{"compound": "Ga4PAs3", "space_group": "Pc", "method": "PET-OMAD-S (machine-learned potential)", "unit cell volume [Å³]": 352.3, "number of atoms in the cell": 16}